Computed values

compound	symmetry	system	theory	remark	result
intermetallic Sr3Mg6In5	Immm	-	r2SCAN meta-GGA	-	elastic stiffness constant C11 83.1 GPa; elastic stiffness constant C12 32.7 GPa; elastic stiffness constant C13 9.9 GPa; elastic stiffness constant C22 42.5 GPa; elastic stiffness constant C23 28.2 GPa; elastic stiffness constant C33 71.7 GPa
β-VNaO3	Pnma	p-type carriers	HSE06 + spin-orbit coupling	The holes are so heavy that they may hop rather than move in bands, which the calculation assumes	Seebeck coefficient at 600 K and a carrier concentration of 1e+18 cm⁻³ 868 μV/K; Seebeck coefficient at 600 K and a carrier concentration of 1e+19 cm⁻³ 670 μV/K; Seebeck coefficient at 600 K and a carrier concentration of 1e+20 cm⁻³ 471 μV/K; Seebeck coefficient at 600 K and a carrier concentration of 1e+21 cm⁻³ 274 μV/K
intermetallic LaY2Mg	Immm	-	r2SCAN meta-GGA	-	mean net atomic charge of La from Bader analysis 0.42 e; mean net atomic charge of Y from Bader analysis 0.28 e; mean net atomic charge of Mg from Bader analysis -0.90 e
strontium ytterbium sulfide (Sr2YbS3)	P-3m1	-	r2SCAN+rVV10	-	shortest Yb–S distance 2.84 Å; shortest Sr–S distance 2.97 Å
PmScB2O6	R-3	-	r2SCAN meta-GGA	-	hole effective mass mh* in the (001) plane 1.7 m_0; hole effective mass along the c axis 2.6 m_0
barium tin oxide (Ba3Sn2O7)	Cmmm	p-type carriers	HSE06 + spin-orbit coupling	-	maximum power factor divided by relaxation time at 300 K 12 ×10¹⁰ W/(m K² s); maximum power factor divided by relaxation time at 600 K 29 ×10¹⁰ W/(m K² s); maximum power factor divided by relaxation time at 900 K 36 ×10¹⁰ W/(m K² s)
Be2ZnCdTe4	Pm	-	optPBE-vdW	-	minimum optical phonon frequency ω_min at the Γ point (imaginary modes negative) 36.60 cm^-1
CaAsP	Pm	-	r2SCAN meta-GGA	-	elastic stiffness constant C11 94.0 GPa; elastic stiffness constant C12 37.9 GPa; elastic stiffness constant C13 29.1 GPa; elastic stiffness constant C22 137 GPa; elastic stiffness constant C23 33.2 GPa; elastic stiffness constant C33 82.9 GPa
CuAgIn	Cc	-	DFT (PBEsol)	doubtful: the cell and its end members may not have kept one structure	energy of mixing ΔE_mix (reference states: Ag2In and Cu2In, both in space group C2/c) 15.67 meV/atom
lead germanide (PbGe3)	C2/m	-	DFT-LDA	doubtful: it includes the strain energy of another functional's geometry	formation energy 0.18 eV atom⁻¹
Fe2Pd3Pt2	C2/m	-	r2SCAN meta-GGA	-	mean Fe Bader volume 10.1 Å3; mean Pd Bader volume 15.0 Å3; mean Pt Bader volume 18.2 Å3
VTi2Si2Ge	Cmmm	(010)-oriented surface, d_slab = 6.4 Å	optB88-vdW	-	work function φ 3.65 eV
bismuth magnesium selenide (Bi2MgSe4)	R-3m	-	r2SCAN+rVV10	-	rms atomic displacement of bismuth per Cartesian direction at 0 K 0.037 Å; rms atomic displacement of magnesium per Cartesian direction at 0 K 0.063 Å; rms atomic displacement of selenium per Cartesian direction at 0 K 0.045 Å
strontium cobalt nitride (SrCoN3)	C2/m	T/K = 300	r2SCAN meta-GGA	-	cubic force at classical thermal amplitudes (% of harmonic) 18
C4H5N3S	P-1	-	r2SCAN+rVV10	-	elastic stiffness constant C45 0.5 GPa; elastic stiffness constant C46 0.5 GPa; elastic stiffness constant C56 1.1 GPa
potassium manganese fluoride (K2MnF6)	P6_3mc	-	r2SCAN+U	-	mean K Bader volume 18.3 Å3; mean Mn Bader volume 6.1 Å3; mean F Bader volume 14.4 Å3